Calculated properties

| formula | space group | method | cell volume V (Z = 1) [Å³] |
|---|---|---|---|
| SrAs2Se3S | No. 1 | HSE06 | 204.4 |